Computed values

According to r2SCAN0, Pb2GeTe2Se (C2/c) (remark: doubtful: it includes the strain energy of another functional's geometry) has a ΔH_mix relative to Pb₂GeTe₃ (Immm) and Pb₂GeSe₃ (Immm) of 6.691 meV per atom.